Simulation summary

silicon-XII | SevenNet-0 (machine-learned potential) | unit cell volume (hexagonal axes, 24 atoms) 437.1 Å³
CaF2-type platinum dialuminide | DFT (r2SCAN) | unit cell volume 205.5 Å³ | number of formula units Z 4 | volume per atom 17.12 Å³
Ca23ZrW7PoO48 [#2] | DFT (r2SCAN) | unit cell volume 1038 Å³ | number of atoms in the cell 80
Sc4NbV3Si4 [#121] | DFT (PBEsol) | unit cell volume 398.5 Å³ | number of atoms in the cell 24 | volume per atom 16.60 Å³
VO2(B) [C2/m] | DFT (r2SCAN) | unit cell volume (Z = 8) 270.5 Å³
Sn3SiO8 [#156] | MACE-MPA-0 (machine-learned potential) | unit cell volume 312.8 Å³ | number of formula units Z 1
SrSnP [#129] | SevenNet-l3i5 (machine-learned potential) | unit cell volume (6 atoms) 174.5 Å³
Ra3Au2 [#12] | DFT (r2SCAN) | unit cell volume (Z = 4) 877.6 Å³
NiAs-type SnCu [#194] | DFT (r2SCAN) | unit cell volume (Z = 2) 74.35 Å³
YBiTe3 [#160] | PBE+D3(BJ) | unit cell volume (hexagonal axes, Z = 3) 497.4 Å³
YAl2Ge2 [#164] | DFT (PBE) | unit cell volume 105.6 Å³ | number of formula units Z 1
RuInO4 [#14] | DFT (r2SCAN) | unit cell volume 141.9 Å³ | number of atoms in the cell 12